Compound & Symmetry & Method & Average Bader volume per Ti atom [Å3] & Average Bader volume per Cr atom [Å3] & Average Bader volume per In atom [Å3] \\
\hline
Ti$_4$Cr$_2$In$_5$ & P2/m & DFT (r2SCAN) & 12.8 & 17.6 & 24.6 \\